Computed values

We ran r²SCAN on the (001) face of ordered Hf0.5Zr0.5O2 (space group P-4m2, #115) and found that its E_surf is 1.39 J m⁻².
We ran r2SCAN+rVV10 on the (010) face of BeBrCl (space group Cmc21, #36) and found that its E_surf is 0.11 J m⁻².
We ran GGA-PBEsol on the (11-20) surface of Hg2Zn2SeTe3 (space group P3m1) (10.9 Å film) and found that its E_surf is 0.19 J m⁻².
We ran r²SCAN on the (131) face of Cr5Ga (space group Cmmm, #65) and found that its E_surf is 2.19 J m⁻².
We ran r2SCAN+rVV10 on the (102) face of LiAgGa2S4 (space group I-4, #82) and found that its E_surf is 0.70 J m⁻².
We ran r²SCAN on the (11-23) face of hexagonal Laves phase VBe2 and found that its E_surf is 3.02 J m⁻².
We ran r²SCAN on the (11-22) face of YZr2 (space group P6/mmm, #191) and found that its E_surf is 1.56 J m⁻².
We ran r²SCAN on the (010) surface of Li2CuO2 (space group Immm) and found that its E_surf is 0.72 J m⁻².
We ran r2SCAN+rVV10 on the (100) face of KAgCuSbS4 (space group I-4, #82) and found that its E_surf is 0.29 J m⁻².
When the (213) surface of Ag2ZnGeTe4 (space group I-4) is calculated with r²SCAN (remark: may be polar), the E_surf is 0.37 J m⁻².
When the (100) face of RuCo2Ni3Al6 (space group P2/m, #10) (6.0 Å slab) is calculated with r²SCAN (remark: doubtful: the cell isn't fully relaxed), the E_surf is 2.16 J m⁻².
We ran r²SCAN on the (0001) face of ZnIrF6 (space group R-3, #148) (terminated by half a plane of Zn over 3 F) and found that its E_surf is 0.56 J m⁻².
We ran r²SCAN on the (112) face of α-pentatantalum trisilicide (space group I4/mcm, #140) and found that its E_surf is 2.42 J m⁻².
When the (100) face of ScZrSi (space group P4/nmm, #129) (4.0 Å slab) is calculated with WC (remark: doubtful: it includes the strain energy of another functional's geometry), the E_surf is 1.68 J m⁻².
We ran r²SCAN on the (11-20) face of ScMoSi (space group P-62m, #189) and found that its E_surf is 2.00 J m⁻².
When the (103) surface of CuBe2GaTe4 (space group I-4) is calculated with r2SCAN+rVV10, the E_surf is 0.65 J m⁻².